Simulation summary

[r2SCAN] L10 PtFe, neutral platinum vacancy, platinum-rich environment: unrelaxed formation energy = 2.53 eV, change of net moment = 0.3 μB
[r²SCAN+rVV10] amorphous Zr21Si10Te69 oxide (remark: a learned potential made the glass; this method failed its lab check; its conductivities tend to be low): Allen-Feldman thermal conductivity (600 K) = 0.601 W/(m K)